DFT results

At the vdW-DF-cx level, Hf4MoSe8Te2 in P3m1 shows a density of states within about 0.4 eV of the Fermi level of 0.366 states/eV per atom.

According to r2SCAN, rhombohedral intermetallic Zn2Ga5 in R-3m, no. 166 has an interband ε2 (0.5 eV) of 161, an interband ε2 (0.75 eV) of 88, an interband ε2 (1 eV) of 73, an interband ε2 (1.25 eV) of 47, an interband ε2 (1.5 eV) of 34 and an interband ε2 (2 eV) of 17.

According to r2SCAN, rhombohedral intermetallic SrNiCu2Ga4 in R-3m, no. 166 has an electrons per atom (filled shells, Ni 3d) of 8.9, a band centre from the Fermi level (filled shells, Ni 3d) of -2.06 eV, an electrons per atom (filled shells, Cu 3d) of 9.7, a band centre from the Fermi level (filled shells, Cu 3d) of -3.69 eV, an electrons per atom (filled shells, Ga 4s) of 1.3 and a band centre from the Fermi level (filled shells, Ga 4s) of -6.54 eV.

At the r2SCAN level, monoclinic Na2CuGaF7 (sodium copper gallium fluoride) in C2/c, no. 15 shows an electron density of states mass of 13 m_e, an effective density of conduction states at 300 K of 1.1e+21 per cm³, a distance to the next conduction band of its spin of 0.00 eV, a hole mass of 31 m_e, a hole density of states mass of 10 m_e and an effective density of valence states at 300 K of 8.3e+20 per cm³.

According to r²SCAN+SOC, monoclinic BiScS3 (bismuth scandium sulfide) in P21/m, no. 11 (remark: The undoped crystal's own electrons and holes change the coefficient by 10 μV/K or more up to 10¹⁸ per cm³ at 900 K, and the second set's often at heavier doping and lower temperature too. Those values hang on the gap, and on giving electrons and holes the same relaxation time. r2SCAN usually makes a gap too narrow. HSE06 gives these bands a gap of 1.39 eV) has a undoped conductivity over relaxation time (best conducting, 600 K) of 0.00047 ×10¹⁸ per Ω m s, a undoped conductivity over relaxation time (best conducting, 900 K) of 0.022 ×10¹⁸ per Ω m s, a undoped conductivity over relaxation time (second, 600 K) of 0.00032 ×10¹⁸ per Ω m s, a undoped conductivity over relaxation time (second, 900 K) of 0.017 ×10¹⁸ per Ω m s, a undoped conductivity over relaxation time (third, 600 K) of 8.6e-05 ×10¹⁸ per Ω m s and a undoped conductivity over relaxation time (third, 900 K) of 0.0040 ×10¹⁸ per Ω m s.

At the r2SCAN level, HfAl4C4 in P-3m1 (remark: may be too low, without LO-TO splitting) shows a highest phonon frequency of 871 cm-1.

At the r²SCAN and HSE06 level, monoclinic La2ScTiS6 (lanthanum scandium titanium sulfide) in P21/c, no. 14 shows a strongest infrared line of 219 cm-1, a strongest infrared line's intensity of 1232 km/mol, a total infrared intensity of 7870 km/mol and a highest polar longitudinal frequency of 407 cm-1.

According to r2SCAN, monoclinic Cu13Al2SnS16 (copper aluminum tin sulfide) in Cm, no. 8 has a net magnetic moment of 0.0 μB per atom.

At the PBEsol level, tetragonal intermetallic FePdNi6 in P4/mmm, no. 123 shows a net magnetic moment of 0.8 μB per atom.

According to r²SCAN+rVV10, PdAu2F6 in P-1 has a bulk modulus of 51 GPa.

According to r2SCAN, AgIn7 in Fm-3m has a states at the Fermi level per eV per atom of its element (Ag 4d) of 0.047, a states at the Fermi level per eV per atom of its element (In 5s) of 0.13 and a states at the Fermi level per eV per atom of its element (In 5p) of 0.29.

At the r2SCAN level, tetragonal Ti2CoIr2CuAl2 in P-4m2, no. 115 shows a states at the Fermi level of 0.55 per eV per atom.

According to r²SCAN+rVV10, the cubic CoAl(110)/cubic Cr(110) interface has a shortest distance across of 2.53 Å.

According to r2SCAN, tetragonal intermetallic Pd8Pt in I4/mmm, no. 139 has a bulk modulus of 193 GPa.

According to r²SCAN+rVV10, rhombohedral CdAt2 in R-3m, no. 166 has a mean Bader charge (Cd) of 0.78 e and a mean Bader charge (At) of -0.39 e.

According to PBEsol, a neutral Mg vacancy (site 1 of 2) in Mg2HgZn2S5 in Cm (30-atom cell, from the pure elements) has a formation energy of 5.4 eV.

According to r2SCAN, cubic Ti3Ga2N (titanium gallium nitride) in P4132, no. 213 has a colour CIELAB (L*) of 76, a colour CIELAB (a*) of -3, a colour CIELAB (b*) of 2 and a colour CIELAB (C*) of 4.

At the r2SCAN level, tetragonal Sr2RuRhGe2 (strontium ruthenium rhodium germanide) in P-4m2, no. 115 shows an electrons per atom (filled shells, Ru 4d) of 7.6, a band centre from the Fermi level (filled shells, Ru 4d) of -2.33 eV, an electrons per atom (filled shells, Rh 4d) of 8.5, a band centre from the Fermi level (filled shells, Rh 4d) of -2.86 eV, an electrons per atom (filled shells, Ge 4s) of 1.5 and a band centre from the Fermi level (filled shells, Ge 4s) of -9.10 eV.

At the r²SCAN shifted to the HSE06 gap level, monoclinic ZrNbO4 (zirconium niobium oxide) in C2/m, no. 12 shows a theoretical onset above band gap of 0.29 eV, an onset of direct absorption at 10 per μm of 2.75 eV, a direct absorption at 589 nm of 3.3 per μm and an efficiency of an ideal solar cell 0.5 μm thick by direct absorption of 23.5 %.

According to r2SCAN, tetragonal intermetallic TaIr5Ga4 in P4/mmm, no. 123 has a mean Bader charge (Ta) of 1.39 e, a mean Bader charge (Ir) of -0.98 e and a mean Bader charge (Ga) of 0.88 e.

According to r2SCAN, Co2NiAl in P4/mmm (-2% uniaxial strain along [110]) has a lowest optical phonon at the zone centre (negative if imaginary) of 183.4 cm⁻¹.

According to r²SCAN+rVV10 with HSE06 band edges, Li incorporated on the Cd sublattice (LiCd) in rhombohedral ordered CdTe0.25Se0.75 in R3m, no. 160 (site 3a at 0 0 0.75, in the growth that favours it most) has a formation energy with Fermi level at valence band top (charge 0) of 0.67 eV and a formation energy with Fermi level at valence band top (charge -1) of 0.75 eV.

At the r2SCAN level, the (100) surface of Hf2MnZn in P4/mmm (ending in 2 Hf over MnZn) shows a work function of 4.0 eV.

According to HSE06, cubic Ba2CoNpO6 (barium cobalt neptunium oxide) in Fm-3m, no. 225 has a sizes of the largest moments within atomic spheres (Co) of 2.60 μB and a sizes of the largest moments within atomic spheres (Np) of 1.17 μB.

According to r2SCAN, orthorhombic La3PtO7 (lanthanum platinum oxide) in Cmcm, no. 63 has a rms displacement at 298 K (O, a) of 0.100 Å, a rms displacement at 298 K (O, b) of 0.114 Å and a rms displacement at 298 K (O, c) of 0.084 Å.

According to r2SCAN, ScMgNiZn in F-43m has a nearest neighbours (Mg–Ni) of 2.75 Å, a nearest neighbours (Sc–Ni) of 2.75 Å and a nearest neighbours (Sc–Zn) of 2.75 Å.

According to r²SCAN+rVV10, Au incorporated on the Cu sublattice (AuCu) in monoclinic Mg5CuO6 (magnesium copper oxide) in C2/m, no. 12 (1 in 4) has a substitution energy of 3.1 eV.

At the r²SCAN with HSE06 band edges level, crystalline V3TaN4 on amorphous ZrO2 (remark: a learned potential made the glass; doubtful) shows a hole barrier of 4.197 eV.

According to HSE06, mobile electrons in tetragonal DyPt3B (dysprosium platinum boride) in P4mm, no. 99 has a Seebeck coefficient at 300 K (doping 1e+18 per cm³) of 2 μV/K, a Seebeck coefficient at 300 K (doping 1e+19 per cm³) of 2 μV/K, a Seebeck coefficient at 300 K (doping 1e+20 per cm³) of 2 μV/K and a Seebeck coefficient at 300 K (doping 1e+21 per cm³) of -1 μV/K.

At the PBEsol level, a neutral Mg-site vacancy (VMg) in rhombohedral intermetallic Ba2Mg3Al in R-3m, no. 166 (24-atom cell) shows a density of states within about 0.4 eV of the Fermi level of 0.824 states/eV per atom.

According to PBEsol+SOC, tetragonal intermetallic Ta2Co in I4/mcm, no. 140 has a superconducting gap of 0.14 meV, a London penetration depth of 72 nm, a coherence length of 300 nm, a Sommerfeld coefficient with phonon enhancement of 8.1 mJ/(K² mol of formula units), a states of both spins at Fermi level of 0.78 per eV per atom and a plasma energy of 3.3 eV.

According to r2SCAN, monoclinic Bi2O2S in C2/c, no. 15 has an electron density of states mass of 1.4 m_e, an effective density of conduction states at 300 K of 4.1e+19 per cm³, a distance to the next conduction band of 0.48 eV, a hole mass of 1.2 m_e, a hole density of states mass of 2.7 m_e and an effective density of valence states at 300 K of 1.1e+20 per cm³.